[r²SCAN] AgCs4F5 (space group I4, No. 79): crystallographic density D_x = 4.99 g/cm³, energy relative to competing phases = 52 meV per atom, atomization energy per atom = 3.48 eV atom⁻¹